Computed values

Rb₂LiCaBr₅ (space group No. 36) by r2SCAN+rVV10 shifted to the HSE06 gap -> energy at which direct absorption first reaches 1 per micrometre 5.73 eV, theoretical absorption onset relative to the band gap 0.14 eV, energy at which direct absorption first reaches 10 per micrometre 6.56 eV, α at 589 nm (direct transitions only) 0.00 per μm, maximum theoretical PV efficiency for a 0.5-micrometer-thick absorber (direct absorption only) 0.0 %
K₃La₂TbSe₆ (space group No. 12) by r2SCAN+rVV10 shifted to the HSE06 gap (remark: 4f levels left out) -> energy at which direct absorption first reaches 1 per micrometre 3.36 eV, theoretical absorption onset relative to the band gap 0.46 eV, energy at which direct absorption first reaches 10 per micrometre 3.49 eV, α at 589 nm (direct transitions only) 0.00 per μm, maximum theoretical PV efficiency for a 0.5-micrometer-thick absorber (direct absorption only) 1.7 %
LiPN2 (space group P43212) by r2SCAN shifted to the HSE06 gap -> energy at which direct absorption first reaches 1 per micrometre 5.96 eV, theoretical absorption onset relative to the band gap 0.12 eV, energy at which direct absorption first reaches 10 per micrometre 6.97 eV, α at 589 nm (direct transitions only) 0.00 per μm, maximum theoretical PV efficiency for a 0.5-micrometer-thick absorber (direct absorption only) 0.0 %
In₂Ti₂O₇ (space group No. 12) by r2SCAN shifted to the HSE06 gap -> energy at which direct absorption first reaches 1 per micrometre 4.96 eV, theoretical absorption onset relative to the band gap 0.10 eV, energy at which direct absorption first reaches 10 per micrometre 5.09 eV, α at 589 nm (direct transitions only) 0.00 per μm, maximum theoretical PV efficiency for a 0.5-micrometer-thick absorber (direct absorption only) 0.0 %
SiBr₃ (hexabromodisilane) (space group No. 12) by r2SCAN+rVV10 shifted to the HSE06 gap -> energy at which direct absorption first reaches 1 per micrometre 5.20 eV, theoretical absorption onset relative to the band gap 0.06 eV, energy at which direct absorption first reaches 10 per micrometre 5.32 eV, α at 589 nm (direct transitions only) 0.00 per μm, maximum theoretical PV efficiency for a 0.5-micrometer-thick absorber (direct absorption only) 0.0 %
Mg₂SnSiN₄ (space group No. 121) by r2SCAN shifted to the HSE06 gap -> energy at which direct absorption first reaches 1 per micrometre 3.21 eV, theoretical absorption onset relative to the band gap 0.55 eV, energy at which direct absorption first reaches 10 per micrometre 4.37 eV, α at 589 nm (direct transitions only) 0.00 per μm, maximum theoretical PV efficiency for a 0.5-micrometer-thick absorber (direct absorption only) 2.1 %
Sr₄PdO₆ (space group No. 167) by r2SCAN shifted to the HSE06 gap -> energy at which direct absorption first reaches 1 per micrometre 3.62 eV, theoretical absorption onset relative to the band gap 0.29 eV, energy at which direct absorption first reaches 10 per micrometre 3.89 eV, α at 589 nm (direct transitions only) 0.00 per μm, maximum theoretical PV efficiency for a 0.5-micrometer-thick absorber (direct absorption only) 0.9 %
CaAgScF₆ (space group No. 102) by r2SCAN shifted to the HSE06 gap -> energy at which direct absorption first reaches 1 per micrometre 6.11 eV, theoretical absorption onset relative to the band gap 0.97 eV, energy at which direct absorption first reaches 10 per micrometre 6.52 eV, α at 589 nm (direct transitions only) 0.00 per μm, maximum theoretical PV efficiency for a 0.5-micrometer-thick absorber (direct absorption only) 0.0 %